First-principles data

r2SCAN+rVV10 predicts that the YP (100) [Fm-3m]/InAs (100) [F-43m] interface has a d_min (film–substrate) of 2.64 Å and an interface dipole potential step ΔV of -0.543 eV.